Simulation summary

formula & symmetry & case & measured & functional & computed band gap [eV] \\
\hline
tetragonal ScZrAu$_{6}$ intermetallic & P4/mmm & - & - & HSE12 & 0.00 \\
wurtzite CdSe & P63mc & +2% biaxial strain in the (10-10) plane, other dimensions held & unstrained CdSe (P63mc): band gap 1.7 eV (bulk) & HSE06 & 1.38 \\
low-temperature Ru$_{2}$Ge$_{3}$ & - & - & band gap 0.52 eV (low-temperature, thermal gap) & HSE06 & 0.87 \\
monoclinic MnPdSeS$_{3}$ & Cm & +0.8% uniaxial strain parallel to [010] & - & M06-SX & 0.00 \\
orthorhombic Mg$_{2}$Pd$_{2}$Al intermetallic & Immm & +1% uniaxial strain parallel to [001] & - & HSE06 & 0.00 \\
triclinic La$_{6}$CrGe$_{2}$S$_{14}$ & P1 & - & - & r²SCAN & 0.75 \\
rhombohedral Ca$_{3}$Cu$_{2}$Al$_{7}$ intermetallic & R-3m & - & - & r²SCAN & 0.00 \\
orthorhombic FeNiGaAl intermetallic & Pmmm & - & - & r²SCAN & 0.00 \\